Calculated properties

Formula; Space group; Case; Theory; z_max − z_min of the atomic positions [Å]
CeH2P2O6; P-3m1; freestanding sheet, 3 monolayers; r2SCAN+D3(BJ); 16.81